Simulation summary

* LuYO2(O2) in Cm: r²SCAN constant-volume heat capacity at 50 K 15.6 J/(mol K), constant-volume heat capacity at 100 K 46.2 J/(mol K), constant-volume heat capacity at 200 K 94.2 J/(mol K), constant-volume heat capacity at 298 K 117.0 J/(mol K), constant-volume heat capacity at 600 K 139.8 J/(mol K), constant-volume heat capacity at 1000 K 145.8 J/(mol K)
* Li4(OH)3Cl in P2_1/m: r²SCAN constant-volume heat capacity at 50 K 23 J/(mol K), constant-volume heat capacity at 100 K 63 J/(mol K), constant-volume heat capacity at 200 K 135 J/(mol K), constant-volume heat capacity at 298 K 179 J/(mol K), constant-volume heat capacity at 600 K 228 J/(mol K), constant-volume heat capacity at 1000 K 244 J/(mol K)
* G-phase Mg6Ni16Si7: r²SCAN constant-volume heat capacity at 50 K 87 J/(mol K), constant-volume heat capacity at 100 K 322 J/(mol K), constant-volume heat capacity at 200 K 563 J/(mol K), constant-volume heat capacity at 298 K 641 J/(mol K), constant-volume heat capacity at 600 K 702 J/(mol K), constant-volume heat capacity at 1000 K 716 J/(mol K)
* Cu2GeSeS2 in Imm2: r²SCAN constant-volume heat capacity at 50 K 44.4 J/(mol K), constant-volume heat capacity at 100 K 87.6 J/(mol K), constant-volume heat capacity at 200 K 125.4 J/(mol K), constant-volume heat capacity at 298 K 137.4 J/(mol K), constant-volume heat capacity at 600 K 146.4 J/(mol K), constant-volume heat capacity at 1000 K 148.2 J/(mol K)
* KSmHP3O10 in P-1: r²SCAN constant-volume heat capacity at 50 K 51 J/(mol K), constant-volume heat capacity at 100 K 115 J/(mol K), constant-volume heat capacity at 200 K 197 J/(mol K), constant-volume heat capacity at 298 K 250 J/(mol K), constant-volume heat capacity at 600 K 333 J/(mol K), constant-volume heat capacity at 1000 K 368 J/(mol K)
* Ag6IrF12 in R-3: r²SCAN constant-volume heat capacity at 50 K 158 J/(mol K), constant-volume heat capacity at 100 K 283 J/(mol K), constant-volume heat capacity at 200 K 391 J/(mol K), constant-volume heat capacity at 298 K 429 J/(mol K), constant-volume heat capacity at 600 K 462 J/(mol K), constant-volume heat capacity at 1000 K 469 J/(mol K)
* ilmenite-type LiTaO3 in R-3: r²SCAN constant-volume heat capacity at 50 K 13.5 J/(mol K), constant-volume heat capacity at 100 K 38.0 J/(mol K), constant-volume heat capacity at 200 K 74.5 J/(mol K), constant-volume heat capacity at 298 K 94.5 J/(mol K), constant-volume heat capacity at 600 K 115.0 J/(mol K), constant-volume heat capacity at 1000 K 121.0 J/(mol K); vs measured: LiTaO3 (R3c): heat capacity = 102 J/(mol K) (single crystal)
* Sr2CuZnO2Se2 in P3m1: r²SCAN constant-volume heat capacity at 50 K 60.8 J/(mol K), constant-volume heat capacity at 100 K 118.4 J/(mol K), constant-volume heat capacity at 200 K 164.8 J/(mol K), constant-volume heat capacity at 298 K 181.6 J/(mol K), constant-volume heat capacity at 600 K 194.4 J/(mol K), constant-volume heat capacity at 1000 K 197.6 J/(mol K)